{"formula": "ScTi3N4", "sg": "P63/mmc", "xc": "GFN1-xTB (tight binding)", "wavenumber of the lowest-lying optical phonon at the Brillouin zone centre (negative if imaginary) [cm-1]": 55.61}
{"formula": "PdNiInSn", "sg": "F-43m", "xc": "SevenNet-0 (machine-learned potential)", "wavenumber of the lowest-lying optical phonon at the Brillouin zone centre (negative if imaginary) [cm-1]": -39.66}
{"formula": "Ta2Pd", "sg": "P4/nmm", "case": "at 2 GPa", "xc": "DFT (PBEsol)", "wavenumber of the lowest-lying optical phonon at the Brillouin zone centre (negative if imaginary) [cm-1]": 83.22}
{"formula": "TiCuAl4", "sg": "Cmmm", "xc": "SevenNet-l3i5 (machine-learned potential)", "wavenumber of the lowest-lying optical phonon at the Brillouin zone centre (negative if imaginary) [cm-1]": 52.71}
{"formula": "ordered Al0.25In0.75N", "sg": "P-43m", "case": "lattice fixed to that of ScIn3N4", "xc": "hybrid DFT (HSE06)", "wavenumber of the lowest-lying optical phonon at the Brillouin zone centre (negative if imaginary) [cm-1]": 126.6}
{"formula": "YPt3B2", "sg": "P6/mmm", "xc": "DFT (PBEsol)", "wavenumber of the lowest-lying optical phonon at the Brillouin zone centre (negative if imaginary) [cm-1]": -74.05}
{"formula": "BeCu2SiS4", "sg": "I-42m", "case": "+2% (100) biaxial strain", "xc": "DFT (r2SCAN)", "wavenumber of the lowest-lying optical phonon at the Brillouin zone centre (negative if imaginary) [cm-1]": 106.5, "⟨ε_∞⟩": 6.571, "directionally averaged long-wavelength refractive index": 2.563}
{"formula": "LiPS", "sg": "P21/m", "xc": "rVV10", "wavenumber of the lowest-lying optical phonon at the Brillouin zone centre (negative if imaginary) [cm-1]": 79.09}